Calculated properties

When orthorhombic AsGaIn4Sb4 (Imm2) is calculated with PET-OMat-S (machine-learned potential), the unit-cell volume is 675.5 Å³, the number of formula units Z is 2 and the volume per atom is 33.77 Å³.

When monoclinic Al2BiInP2 (Cm) is calculated with DFT (PBEsol), the unit-cell volume (12 atoms) is 303.2 Å³.

We ran r2SCAN meta-GGA on cubic Cu4Pd12S4Se3 (I-43m) and found that its unit-cell volume (Z = 2) is 724.5 Å³.

We ran r2SCAN meta-GGA on triclinic Cu5Zr3 (P1) and found that its unit-cell volume (Z = 10) is 1264 Å³ and its volume per atom is 15.80 Å³.